Simulation summary

Compound	Symmetry	Theory	Enthalpy of formation [eV atom⁻¹]
Ni2PdNpO8	Cmmm	r2SCAN+U	-1.51